Y4Al2O9 (yttrium aluminum monoclinic) (P21/c), point defect Er(Y), Wyck. 4e, frac. coords 0.28 0.09 0.81, defect's lowest-energy growth limit / r2SCAN with HSE06 band edges / E_form at the VBM (q = 0) 0.12 eV
chalcopyrite BeSiAs2 (I-42d), Si on Be's site, in the growth that favours it most / r2SCAN with HSE06 band edges (remark: further charges may be stable) / E_form at the VBM (q = +2) -0.28 eV / E_form at the VBM (q = +1) 1.05 eV / E_form at the VBM (q = 0) 2.46 eV
ScBi3O6 (R-3), point defect V(Sc), under growth conditions most conducive to the defect, on the 3a site at (0, 0, 0) / r2SCAN with HSE06 band edges / E_form at the VBM (q = -3) 4.73 eV
RhBiSe (P213), point defect H(i), at the allowed chemical potentials that minimize its formation energy / r2SCAN with HSE06 band edges / E_form at the VBM (q = +1) 0.77 eV / E_form at the VBM (q = 0) 1.45 eV
anti-Ruddlesden–Popper Bi2Ca4O, point defect O(Bi), at the allowed chemical potentials that minimize its formation energy / r2SCAN+rVV10 with HSE06 band edges / E_form at the VBM (q = +1) 1.34 eV / E_form at the VBM (q = 0) 2.40 eV / E_form at the VBM (q = -1) 3.56 eV
CuBSe2 (Pna21), point defect N(Se), under growth conditions most conducive to the defect, on the 4a site at (0.06, 0.6, 0.66) / r2SCAN with HSE06 band edges / E_form at the VBM (q = 0) 3.14 eV / E_form at the VBM (q = -1) 3.21 eV
KTaS5 (P21/c), Ta vacancy, site 4e at 0.04 0.07 0.74, in the growth that favours it most / r2SCAN with HSE06 band edges (remark: further charges may be stable) / E_form at the VBM (q = +3) 1.33 eV / E_form at the VBM (q = +2) 1.10 eV / E_form at the VBM (q = +1) 0.99 eV / E_form at the VBM (q = 0) 1.63 eV / E_form at the VBM (q = -1) 3.81 eV
β-silicon nitride, point defect Fe(Si), at the allowed chemical potentials that minimize its formation energy / r2SCAN with HSE06 band edges / E_form at the VBM (q = +2) 3.08 eV / E_form at the VBM (q = +1) 2.94 eV / E_form at the VBM (q = 0) 3.43 eV / E_form at the VBM (q = -1) 4.67 eV / E_form at the VBM (q = -2) 8.70 eV / E_form at the VBM (q = -3) 14.87 eV